Simulation summary

ZrPt5Au2 in Fmmm
functional: r2SCAN meta-GGA
plasma energy: 3.24 eV
rms electron group velocity at E_F: 4.05 ×10⁵ m/s
ρ_0 × λ: 20.7 ×10⁻¹⁶ Ω m²
minimum plasma frequency: 2.62 eV
largest principal value of ω_p: 3.65 eV
best-axis ρλ: 17.8 ×10⁻¹⁶ Ω m²

4H-AlN in P63mc, Al on N's site, site 2a at 0 0 0.31, in the growth that favours it most
functional: r2SCAN with HSE06 band edges
remark: further charges may be stable
midgap formation energy: 7.01 eV

tin hexaselenohypodiphosphate (Sn2P2Se6) in P21/c, Cl dopant on a Se site (Cl(Se)), 4e site at (0.1, 0.19, 0.94), most favorable growth conditions for the defect
functional: r2SCAN+rVV10 with HSE06 band edges
remark: further charges may be stable
defect formation energy at the valence band maximum (q = +1): -0.14 eV
defect formation energy at the valence band maximum (q = -1): 1.73 eV

MoRu3 in P-6m2
functional: r2SCAN meta-GGA
α_V/3 at 1000 K: 7.8 ×10⁻⁶ K⁻¹
α_V/3 at 1300 K: 7.9 ×10⁻⁶ K⁻¹

K2AlInSb2 in P21/m, SL with (m, n) = (4, 4)
functional: r2SCAN meta-GGA
directionally averaged hole effective mass (harmonic mean): 0.487 m₀

MnCdS2 in P-4m2
functional: HSE06 hybrid DFT
remark: not the ground state
energy at which optical absorption first reaches 10 per micrometre: 3.639 eV
R at 589 nm: 20.56 %
index of refraction at 589 nm: 2.659
extinction coefficient at 589 nm: 0.005
index of refraction at 193 nm: 2.233
extinction coefficient at 193 nm: 1.472

copper(II) metasilicate (CuSiO3) in Pmma
functional: DFT-LDA
remark: not the ground state; doubtful: it includes the strain energy of another functional's geometry
E_form: -2.11 eV/atom

Zr2MoAu in Fm-3m
functional: HISS
remark: without LO-TO splitting
highest Γ-point phonon frequency: 196 cm-1

ZnGa6Sn in P-1
functional: r2SCAN meta-GGA
Zn 3d contribution to N(E_F) in states per eV per Zn atom: 0.011
Ga 4s contribution to N(E_F) in states per eV per Ga atom: 0.079
Ga 4p contribution to N(E_F) in states per eV per Ga atom: 0.26
Sn 5s contribution to N(E_F) in states per eV per Sn atom: 0.076
Sn 5p contribution to N(E_F) in states per eV per Sn atom: 0.33

K2HfTeO6 in Fm-3m, +2.4% uniaxial strain along [001], other dimensions held
functional: r2SCAN+D3(BJ)
lowest zone-centre optic mode frequency (negative when imaginary): 132.6 cm-1
ε_∞ (isotropic average): 3.879
long-wavelength index of refraction (isotropic average): 1.970
Δn (n_e − n_o): 0.008

Ag4Ga in Fdd2
functional: r2SCAN meta-GGA
number of electrons in occupied 4d states per Ag atom: 9.8
band center ε_4d − E_F of occupied Ag states: -4.94 eV
number of electrons in occupied 4s states per Ga atom: 1.5
band center ε_4s − E_F of occupied Ga states: -6.31 eV
number of electrons in occupied 4p states per Ga atom: 2.6
band center ε_4p − E_F of occupied Ga states: -3.20 eV

Cu7Ag(201) in Cmmm, Cu7Ag-terminated, with Cu7Ag beneath
functional: r2SCAN meta-GGA
work function: 4.77 eV

LaPdSb in P63mc
functional: r2SCAN+rVV10
lightness (L*): 74
color coordinate a*: 6
color parameter b*: 8
CIELAB chroma C*: 10

mercury monoxide (HgO) in Pm-3m, at the lattice parameters of CdO
functional: optPBE-vdW
near-Fermi-level density of states (DOS, window half-width ≈ 0.2 eV): 0.502 states/eV per atom
mean carrier speed at the Fermi energy: 1.826 10⁵ m/s

manganese gallium sulfide (MnGa2S4) in Pna21
functional: r2SCAN meta-GGA
theoretical density: 3.52 g/cm3
formation energy with respect to competing phases: -12 meV/atom
atomization energy per atom: 3.88 eV/atom
expt.: density = 3.54 g/cm³ (β, quenched from 950-1000 C, X-ray density)

Nb3VMn8 in P1
functional: r2SCAN meta-GGA
plasma energy: 1.35 eV
rms electron group velocity at E_F: 1.10 ×10⁵ m/s
ρ_0 × λ: 32.8 ×10⁻¹⁶ Ω m²
minimum plasma frequency: 1.10 eV
largest principal value of ω_p: 1.49 eV
best-axis ρλ: 26.8 ×10⁻¹⁶ Ω m²